First-principles data

## ScHfCo4 in #216
PBEsol, at 300 K with vibrations results
atomic volume at room temperature with phonon contributions (PBEsol): 12.94 A^3/atom